tetragonal VTaMoRu in P4mm, tetragonal
functional: MS0
unit cell volume: 59.71 Å³
number of formula units Z: 1

hexagonal NdRh6Ge4 in P-6m2, hexagonal
functional: SevenNet-0 (machine-learned potential)
unit cell volume (Z = 1): 176.6 Å³

Lu2SiSe in R-3m
functional: DFT-PBEsol
unit cell volume (hexagonal axes): 264.6 Å³
number of atoms in the cell: 12

monoclinic Na2Pb3ThTe6 in C2/m, monoclinic
functional: r²SCAN+rVV10
unit cell volume (Z = 2): 806.9 Å³
volume per atom: 33.62 Å³

monoclinic tritin tetroxide in P21/c, monoclinic
functional: r²SCAN+rVV10
unit cell volume (14 atoms): 226.0 Å³
volume per atom: 16.15 Å³

orthorhombic GaAlIn4P3Sb3 in Pmm2, orthorhombic
functional: TM
unit cell volume (12 atoms): 330.2 Å³

monoclinic strontium gallium tantalate in C2/m, monoclinic
functional: PET-OMAD-S (machine-learned potential)
unit cell volume (Z = 2): 243.7 Å³

Li6PO5I in F-43m
functional: DFT-PBEsol
unit cell volume: 590.4 Å³
number of atoms in the cell: 52

monoclinic Ac2AgNiO6 in P21/c, monoclinic
functional: r²SCAN+U
unit cell volume (20 atoms): 261.0 Å³

CaCl2-type calcium bromide in Pnnm, orthorhombic
functional: PET-OMAD-S (machine-learned potential)
unit cell volume (Z = 2): 191.6 Å³
volume per atom: 31.94 Å³

monoclinic SrCa2Mg3O6 in C2/m, monoclinic
functional: DFT-r2SCAN
unit cell volume: 294.6 Å³
number of atoms in the cell: 24
volume per atom: 12.27 Å³

SrSnN2 in R-3m
functional: r²SCAN+rVV10
unit cell volume (hexagonal axes): 171.7 Å³
number of formula units Z: 3

monoclinic Ba4ZnCdAs2Sb2 in Cm, monoclinic
functional: PET-OMat-S (machine-learned potential)
unit cell volume: 707.0 Å³
number of formula units Z: 2
volume per atom: 35.35 Å³

TaN in P63/mmc
functional: DFT-r2SCAN
unit cell volume (4 atoms): 42.38 Å³
volume per atom: 10.60 Å³

hexagonal Ti3Co3Si2Ge in P-6, hexagonal
functional: DFT (LDA)
unit cell volume: 112.6 Å³
number of atoms in the cell: 9
volume per atom: 12.52 Å³

tetragonal CoAlSi in P4/nmm, tetragonal
functional: DFT-PBEsol
unit cell volume: 78.12 Å³
number of atoms in the cell: 6

In3AlN2P2 in Cm
functional: DFT-r2SCAN
unit cell volume: 299.2 Å³
number of atoms in the cell: 16

tetragonal In4GaNAs4 in I-4, tetragonal
functional: DFT-HSE06
unit cell volume: 483.2 Å³
number of formula units Z: 2
volume per atom: 24.16 Å³

In2MnSnTe4 in I-42m
functional: DFT-PBEsol
unit cell volume (Z = 2): 465.8 Å³

orthorhombic TiMn3RuP4 in Cmcm, orthorhombic
functional: r²SCAN+rVV10
unit cell volume: 498.6 Å³
number of formula units Z: 4

calcium-ferrite-type CaGa2O4 in Pnma
functional: DFT-r2SCAN
unit cell volume: 287.3 Å³
number of formula units Z: 4

orthorhombic calcium fluoroberyllate in Cmcm, orthorhombic
functional: DFT-r2SCAN
unit cell volume: 285.8 Å³
number of formula units Z: 4

hexagonal NaRaAs in P-62m, hexagonal
functional: r²SCAN+rVV10
unit cell volume: 286.7 Å³
number of formula units Z: 3

trigonal CaMg2Bi2 in P-3m1, trigonal
functional: DFT-HSE06
unit cell volume: 150.6 Å³
number of atoms in the cell: 5